KCd(CO3)F (P-6c2) by DFT-r2SCAN → mean Bader basin volume (K) 19.2 Å³, mean Bader basin volume (Cd) 14.7 Å³, mean Bader basin volume (C) 3.5 Å³, mean Bader basin volume (O) 14.9 Å³, mean Bader basin volume (F) 16.8 Å³